1. CsHgPuSe<sub>3</sub> (cesium mercury plutonium selenide) in Cmcm: r2SCAN+rVV10 μ_Pu 4.86 μB
2. TiCo<sub>4</sub>Ga intermetallic in F-43m: r²SCAN μ_Ti -0.68 μB, μ_Co 1.79 μB